Simulation summary

According to r²SCAN, Cd2 Ga1 Ge2 In3 N8 [P1, No. 1] has a net moment of 0.00 μB per atom.
According to r2SCAN+rVV10, C5H4BrNO [Pna21] has an energy above hull of 320 meV/atom, a cohesive energy of 4.90 eV/atom and a density of 2.08 g/cm³.